Calculated properties

formula & space group & system & functional & result & experiment \\
\hline
LaAuOSe & Cmme & - & PBEsol, harmonic & PBEsol first phonon gap edge ratio (upper/lower, 1 if gapless) 1.07; PBEsol zero-point energy 32.7 meV atom⁻¹; PBEsol vibrational entropy S$_{vib}$ at 298 K 146.8 J/(mol K); PBEsol harmonic phonon heat capacity C$_V$ at 298 K 92.0 J/(mol K) & - \\
NaGaTe₂ & I4/mcm, tetragonal & element: Na & PBEsol, harmonic & PBEsol first phonon gap edge ratio (upper/lower, 1 if gapless) 1.05; PBEsol zero-point energy 20.4 meV atom⁻¹; PBEsol vibrational entropy S$_{vib}$ at 298 K 178.8 J/(mol K); average Na vibrational frequency (PBEsol) 102 1/cm; sodium mean force constant ⟨F⟩ calculated with PBEsol 15 N/m; Na RMS thermal displacement per Cartesian direction at 0 K from PBEsol 0.0893 Å & - \\
SnZrTe & P4/nmm, no. 129 & element: Te & PBEsol, harmonic & PBEsol first phonon gap edge ratio (upper/lower, 1 if gapless) 1; PBEsol zero-point energy 25.5 meV atom⁻¹; PBEsol vibrational entropy S$_{vib}$ at 298 K 111.6 J/(mol K); average Te vibrational frequency (PBEsol) 118 1/cm; tellurium mean force constant ⟨F⟩ calculated with PBEsol 112 N/m; Te RMS thermal displacement per Cartesian direction at 0 K from PBEsol 0.0349 Å & - \\
BeAu$_2$ & I4/mmm, no. 139 & element: Au & PBEsol, harmonic & PBEsol first phonon gap edge ratio (upper/lower, 1 if gapless) 2.26; PBEsol zero-point energy 31.5 meV atom⁻¹; PBEsol vibrational entropy S$_{vib}$ at 298 K 113.7 J/(mol K); average Au vibrational frequency (PBEsol) 87 1/cm; gold mean force constant ⟨F⟩ calculated with PBEsol 105 N/m; Au RMS thermal displacement per Cartesian direction at 0 K from PBEsol 0.0341 Å & - \\
Al$_2$Mo$_3$Si$_4$ & C222, no. 21 & - & PBEsol, harmonic & PBEsol first phonon gap edge ratio (upper/lower, 1 if gapless) 1; PBEsol zero-point energy 51.9 meV atom⁻¹; PBEsol vibrational entropy S$_{vib}$ at 298 K 188.1 J/(mol K); PBEsol harmonic phonon heat capacity C$_V$ at 298 K 191.7 J/(mol K) & - \\
Ir$_2$NiW & Cmcm, no. 63 & element: Ni & PBEsol, harmonic & PBEsol first phonon gap edge ratio (upper/lower, 1 if gapless) 1; PBEsol zero-point energy 29.7 meV atom⁻¹; PBEsol vibrational entropy S$_{vib}$ at 298 K 134.0 J/(mol K); average Ni vibrational frequency (PBEsol) 207 1/cm; nickel mean force constant ⟨F⟩ calculated with PBEsol 152 N/m; Ni RMS thermal displacement per Cartesian direction at 0 K from PBEsol 0.0382 Å & - \\
AlInMgO$_4$ & C2/m, no. 12 & - & PBEsol, harmonic & PBEsol first phonon gap edge ratio (upper/lower, 1 if gapless) 1; PBEsol zero-point energy 73.8 meV atom⁻¹; PBEsol vibrational entropy S$_{vib}$ at 298 K 110.6 J/(mol K) & - \\
InS & Pnnm, no. 58 & element: In & PBEsol, harmonic & PBEsol first phonon gap edge ratio (upper/lower, 1 if gapless) 1.25; PBEsol zero-point energy 31.6 meV atom⁻¹; PBEsol vibrational entropy S$_{vib}$ at 298 K 71.4 J/(mol K); average In vibrational frequency (PBEsol) 109 1/cm; indium mean force constant ⟨F⟩ calculated with PBEsol 116 N/m; In RMS thermal displacement per Cartesian direction at 0 K from PBEsol 0.0435 Å & standard entropy = 67 J/(mol K) (298.15 K) \\
CaZrB$_2$O$_6$ & R-3c, no. 167 & - & PBEsol, harmonic & PBEsol first phonon gap edge ratio (upper/lower, 1 if gapless) 1.06; PBEsol zero-point energy 93.6 meV atom⁻¹; PBEsol vibrational entropy S$_{vib}$ at 298 K 162 J/(mol K); PBEsol harmonic phonon heat capacity C$_V$ at 298 K 162 J/(mol K) & - \\
ThRhP & I41md & - & PBEsol, harmonic & PBEsol first phonon gap edge ratio (upper/lower, 1 if gapless) 1.66; PBEsol zero-point energy 30.4 meV atom⁻¹; PBEsol vibrational entropy S$_{vib}$ at 298 K 110.4 J/(mol K) & - \\
NaLaS2 & P-3m1 & - & PBEsol, harmonic & PBEsol first phonon gap edge ratio (upper/lower, 1 if gapless) 1; PBEsol zero-point energy 29.6 meV atom⁻¹; PBEsol vibrational entropy S$_{vib}$ at 298 K 138.0 J/(mol K) & - \\
Sn$_2$BeTa$_6$ & P-62m, no. 189 & element: Sn & PBEsol, harmonic & PBEsol first phonon gap edge ratio (upper/lower, 1 if gapless) 1.05; PBEsol zero-point energy 34.8 meV atom⁻¹; PBEsol vibrational entropy S$_{vib}$ at 298 K 304.2 J/(mol K); average Sn vibrational frequency (PBEsol) 154 1/cm; tin mean force constant ⟨F⟩ calculated with PBEsol 179 N/m; Sn RMS thermal displacement per Cartesian direction at 0 K from PBEsol 0.0325 Å & - \\
perovskite NaSbO3 & Pnma & - & PBEsol, harmonic & PBEsol first phonon gap edge ratio (upper/lower, 1 if gapless) 1.17; PBEsol zero-point energy 62.5 meV atom⁻¹; PBEsol vibrational entropy S$_{vib}$ at 298 K 100.0 J/(mol K); PBEsol harmonic phonon heat capacity C$_V$ at 298 K 98.5 J/(mol K) & - \\
LiPF$_6$ & R-3, no. 148 & - & PBEsol, harmonic & PBEsol first phonon gap edge ratio (upper/lower, 1 if gapless) 1.89; PBEsol zero-point energy 72.7 meV atom⁻¹; PBEsol vibrational entropy S$_{vib}$ at 298 K 162.4 J/(mol K) & - \\
Li$_2$NaBr$_3$ & Cmc2$_1$, no. 36 & - & PBEsol, harmonic & PBEsol first phonon gap edge ratio (upper/lower, 1 if gapless) 1.18; PBEsol zero-point energy 30.0 meV atom⁻¹; PBEsol vibrational entropy S$_{vib}$ at 298 K 241.8 J/(mol K); PBEsol harmonic phonon heat capacity C$_V$ at 298 K 139.2 J/(mol K) & - \\
Ga$_4$MgNa & P-6m2, no. 187 & - & PBEsol, harmonic & PBEsol first phonon gap edge ratio (upper/lower, 1 if gapless) 1; PBEsol zero-point energy 26.9 meV atom⁻¹; PBEsol vibrational entropy S$_{vib}$ at 298 K 222.6 J/(mol K) & - \\
HoIr₂Si₂ & I4/mmm, tetragonal & - & PBEsol, harmonic & PBEsol first phonon gap edge ratio (upper/lower, 1 if gapless) 1.78; PBEsol zero-point energy 41.4 meV atom⁻¹; PBEsol vibrational entropy S$_{vib}$ at 298 K 147.5 J/(mol K); PBEsol harmonic phonon heat capacity C$_V$ at 298 K 110.5 J/(mol K) & - \\
SnPb$_5$Na$_2$ & P4/mmm, no. 123 & - & PBEsol, harmonic & PBEsol first phonon gap edge ratio (upper/lower, 1 if gapless) 1.56; PBEsol zero-point energy 14.3 meV atom⁻¹; PBEsol vibrational entropy S$_{vib}$ at 298 K 424.8 J/(mol K); PBEsol harmonic phonon heat capacity C$_V$ at 298 K 196.8 J/(mol K) & - \\
CoHfH$_6$ & F-43m, no. 216 & - & PBEsol, harmonic & PBEsol first phonon gap edge ratio (upper/lower, 1 if gapless) 1.37; PBEsol zero-point energy 162.9 meV atom⁻¹; PBEsol vibrational entropy S$_{vib}$ at 298 K 84.0 J/(mol K); PBEsol harmonic phonon heat capacity C$_V$ at 298 K 82.4 J/(mol K) & - \\
HgThAsP & P3m1, no. 156 & - & PBEsol, harmonic & PBEsol first phonon gap edge ratio (upper/lower, 1 if gapless) 1.16; PBEsol zero-point energy 25.5 meV atom⁻¹; PBEsol vibrational entropy S$_{vib}$ at 298 K 167.2 J/(mol K) & - \\
BiAuBa$_2$ & Fm-3m, no. 225 & element: Au & PBEsol, harmonic & PBEsol first phonon gap edge ratio (upper/lower, 1 if gapless) 1; PBEsol zero-point energy 11.0 meV atom⁻¹; PBEsol vibrational entropy S$_{vib}$ at 298 K 236.8 J/(mol K); average Au vibrational frequency (PBEsol) 29 1/cm; gold mean force constant ⟨F⟩ calculated with PBEsol 10 N/m; Au RMS thermal displacement per Cartesian direction at 0 K from PBEsol 0.0554 Å & - \\
SnPdTl$_2$Se$_4$ & I4/mcm, no. 140 & element: Tl & PBEsol, harmonic & PBEsol first phonon gap edge ratio (upper/lower, 1 if gapless) 1.08; PBEsol zero-point energy 20.1 meV atom⁻¹; PBEsol vibrational entropy S$_{vib}$ at 298 K 387.2 J/(mol K); average Tl vibrational frequency (PBEsol) 39 1/cm; thallium mean force constant ⟨F⟩ calculated with PBEsol 22 N/m; Tl RMS thermal displacement per Cartesian direction at 0 K from PBEsol 0.0507 Å & - \\
zircon-type VScO$_4$ & I4$_1$/amd, no. 141 & - & PBEsol, harmonic & PBEsol first phonon gap edge ratio (upper/lower, 1 if gapless) 1.55; PBEsol zero-point energy 72.9 meV atom⁻¹; PBEsol vibrational entropy S$_{vib}$ at 298 K 113.4 J/(mol K); PBEsol harmonic phonon heat capacity C$_V$ at 298 K 110.4 J/(mol K) & - \\
KNaAl2Se4 & I422 & element: Na & PBEsol, harmonic & PBEsol first phonon gap edge ratio (upper/lower, 1 if gapless) 1.4; PBEsol zero-point energy 31.0 meV atom⁻¹; PBEsol vibrational entropy S$_{vib}$ at 298 K 296.0 J/(mol K); average Na vibrational frequency (PBEsol) 85 1/cm; sodium mean force constant ⟨F⟩ calculated with PBEsol 13 N/m & - \\
CrMgSiO$_4$ & Imma, no. 74 & element: Si & PBEsol, harmonic & PBEsol first phonon gap edge ratio (upper/lower, 1 if gapless) 1.23; PBEsol zero-point energy 79.3 meV atom⁻¹; PBEsol vibrational entropy S$_{vib}$ at 298 K 107.8 J/(mol K); PBEsol harmonic phonon heat capacity C$_V$ at 298 K 122.5 J/(mol K); average Si vibrational frequency (PBEsol) 539 1/cm; Si RMS thermal displacement per Cartesian direction at 298 K from PBEsol 0.062 Å & - \\
Y$_2$C$_2$Te & C2/m, no. 12 & - & PBEsol, harmonic & PBEsol first phonon gap edge ratio (upper/lower, 1 if gapless) 1.61; PBEsol zero-point energy 56.4 meV atom⁻¹; PBEsol vibrational entropy S$_{vib}$ at 298 K 140.5 J/(mol K); PBEsol harmonic phonon heat capacity C$_V$ at 298 K 103.5 J/(mol K) & - \\
AcLuS$_3$ & Cmcm, no. 63 & - & PBEsol, harmonic & PBEsol first phonon gap edge ratio (upper/lower, 1 if gapless) 1.05; PBEsol zero-point energy 31.8 meV atom⁻¹; PBEsol vibrational entropy S$_{vib}$ at 298 K 171.5 J/(mol K); PBEsol harmonic phonon heat capacity C$_V$ at 298 K 116.5 J/(mol K) & - \\
LiBO$_2$ & Pna2$_1$, no. 33 & - & PBEsol, harmonic & PBEsol first phonon gap edge ratio (upper/lower, 1 if gapless) 1; PBEsol zero-point energy 112.2 meV atom⁻¹; PBEsol vibrational entropy S$_{vib}$ at 298 K 35.2 J/(mol K); PBEsol harmonic phonon heat capacity C$_V$ at 298 K 54.0 J/(mol K) & LiBO2 (P21/c): standard entropy = 51.71 J/(mol K) (298.15 K), heat capacity = 59.8 J/(mol K) (298.15 K) \\
MnNi$_3$O$_6$ & R3, no. 146 & - & PBEsol, harmonic & PBEsol first phonon gap edge ratio (upper/lower, 1 if gapless) 1.02; PBEsol zero-point energy 72.8 meV atom⁻¹; PBEsol vibrational entropy S$_{vib}$ at 298 K 151 J/(mol K); PBEsol harmonic phonon heat capacity C$_V$ at 298 K 184 J/(mol K) & - \\
AlIr$_2$Ge$_2$ & P-3m1, no. 164 & element: Ge & PBEsol, harmonic & PBEsol first phonon gap edge ratio (upper/lower, 1 if gapless) 1.2; PBEsol zero-point energy 31.0 meV atom⁻¹; PBEsol vibrational entropy S$_{vib}$ at 298 K 172.5 J/(mol K); average Ge vibrational frequency (PBEsol) 168 1/cm; germanium mean force constant ⟨F⟩ calculated with PBEsol 140 N/m; Ge RMS thermal displacement per Cartesian direction at 0 K from PBEsol 0.0405 Å & - \\
ordered Na$_{0.2}$Li$_{0.8}$F & I4/m, no. 87 & - & PBEsol, harmonic & PBEsol first phonon gap edge ratio (upper/lower, 1 if gapless) 1; PBEsol zero-point energy 52.6 meV atom⁻¹; PBEsol vibrational entropy S$_{vib}$ at 298 K 43.2 J/(mol K); PBEsol harmonic phonon heat capacity C$_V$ at 298 K 42.2 J/(mol K) & - \\
YLi$_3$Sb$_2$ & P-3m1, no. 164 & element: Sb & PBEsol, harmonic & PBEsol first phonon gap edge ratio (upper/lower, 1 if gapless) 1.2; PBEsol zero-point energy 39.2 meV atom⁻¹; PBEsol vibrational entropy S$_{vib}$ at 298 K 183.0 J/(mol K); average Sb vibrational frequency (PBEsol) 105 1/cm; antimony mean force constant ⟨F⟩ calculated with PBEsol 94 N/m; Sb RMS thermal displacement per Cartesian direction at 0 K from PBEsol 0.039 Å & - \\